DFT results

We ran r²SCAN on Ga5Si (space group R-3m) and found that its magnetic moment is 0.0 μB per atom. When Ti4CoPd (space group P4/mmm) is calculated with r²SCAN, the magnetic moment is 0.1 μB per atom. We ran r²SCAN+rVV10 on Na2CuSb (space group Cmcm) and found that its magnetic moment is 0.0 μB per atom. We ran r²SCAN on Ti2AgIn3 (space group P4/mmm) and found that its magnetic moment is 0.0 μB per atom. When CsTi(SO4)2 (space group P-1) is calculated with r²SCAN+U, the magnetic moment is 0.1 μB per atom. We ran r²SCAN+rVV10 on K2CeYTe4 (space group P2/m) and found that its magnetic moment is 0.0 μB per atom. We ran r²SCAN+rVV10 on Cu3Nb2N3S (space group Pca2_1) and found that its magnetic moment is 0.0 μB per atom. We ran GGA-PBEsol on Hf2TiCrN4 (space group P2/m) and found that its magnetic moment is 0.1 μB per atom.